Calculated properties

Hf2NbN3 (space group No. 164) | GGA-PBEsol | volume of the unit cell: 66.28 Å³ | number of formula units Z: 1